DFT results

According to r2SCAN, Mg2CdZnS4 in I-42m has a mass density of 3.29 g/cm3, a formation energy ΔEcp relative to the most competing phases of 20 meV/atom and an atomisation energy per atom of 3.48 eV atom⁻¹.
At the r2SCAN with HSE06 band edges level, oxygen replacing phosphorus (O_P) in ZnSiAsP in Cc shows a 0–0 transition energy for hole capture starting from charge state -1 of 0.93 eV, a dFC (hole capture, initial charge state -1) of 0.51 eV, a mean energy of the phonons coupled to hole capture by a centre of charge -1 of 15 meV, a Huang–Rhys factor (lower bound) for hole capture in the -1 charge state of 33.2, a classical hole capture barrier from the configuration coordinate diagram (initial charge -1) of 0.09 eV and a free-to-bound emission peak (radiative hole capture, initial q = -1) of 0.42 eV.
At the r2SCAN+rVV10 level, Th3P4-type La3Se4 shows a net spin moment of 0.00 μ_B/atom.
At the r2SCAN level, TiWB2 in Pmc21 (remark: metallic, and in good metals electrons carry most of the heat) shows a ratio of bulk to shear moduli (K/G) of 1.24, a speed of longitudinal sound waves of 7.72 km s⁻¹, a speed of sound (transverse waves) of 4.81 km s⁻¹, a Debye sound velocity vD of 5.30 km s⁻¹, a characteristic Debye temperature Θ of 727 K and a minimum lattice thermal conductivity κ_min of 2.0 W/m-K.
At the r2SCAN level, Pd2SbTe2 in C2/m shows a Fermi-level density of states g(EF) in the presence of SOC of 0.46 per eV per atom.
According to r2SCAN, SbB3O6 in C2 has a hole effective mass at 6 degrees from the crystallographic a direction of 1.7 m₀, an effective hole mass parallel to b of 2.9 m₀ and a hole effective mass at 6 degrees from the direction perpendicular to the ab plane of 13 m₀.
At the r2SCAN level, AgMg(CO3)2 in P-1 (at 300 K) shows a single-grain lattice thermal conductivity κl (a axis, 100 nm grain) of 6.4 W/m-K, a b-axis κph within one 100 nm crystallite of 4.8 W/m-K and a lattice thermal conductivity κL of an individual 100 nm crystallite along the c axis of 4.5 W/m-K.
According to r2SCAN+rVV10, TiVS4 in C2/m has a mean net atomic charge of Ti from Bader analysis of 1.82 e, a mean net atomic charge of V from Bader analysis of 1.59 e and a mean net atomic charge of S from Bader analysis of -0.85 e.
According to PBEsol+D3(BJ), cubic Mg2Ge (remark: doubtful: it includes the strain energy of another functional's geometry) has a formation enthalpy of -0.29 eV atom⁻¹. Measurements on it find a formation enthalpy of -115 kJ/mol, or -0.399 eV/atom (CaF2 type (C1), 298 K).
At the r2SCAN+rVV10 level, Zn3Sb2 in C2/m shows a volume of 24.7 A^3/atom.
According to HSE06, Cs5AsP4S12 in P4_2/m has a computed Eg of 3.07 eV.
According to HSE06 + spin-orbit coupling, free holes in ZnSeO4 in Cmcm has a peak τ-scaled power factor σS²/τ at room temperature of 11 ×10¹⁰ W/(m K² s), a peak τ-scaled power factor σS²/τ at 600 K of 28 ×10¹⁰ W/(m K² s) and a peak τ-scaled power factor σS²/τ at 900 K of 41 ×10¹⁰ W/(m K² s).
According to r2SCAN, amorphous Ti47Zr27Al26 (at.%) (remark: a learned potential made the glass; some cells are partly ordered) has a ρ of 4.85 g/cm3.
According to HSE12, Mn2Fe5In in I4/mmm (using the Mn2Fe5Al cell parameters) (remark: doubtful: the cell isn't fully relaxed) has a computed Eg of 0.00 eV.
At the HSE06 level, antisite sulfur on the aluminum sublattice (S_Al) in Ag2Al2TeS3 in C2 shows a (−/0) charge transition level above the VBM of 0.90 eV, a (−/0) charge transition level below the CBM of 1.70 eV, a (3−/−) charge transition level above the VBM of 2.10 eV and a (3−/−) charge transition level below the CBM of 0.49 eV.
At the r2SCAN+rVV10 level, Tl4TiS4 in P-43m shows a mass density of 6.52 g/cm3, a formation energy ΔEcp relative to the most competing phases of 88 meV/atom and an atomisation energy per atom of 3.70 eV atom⁻¹.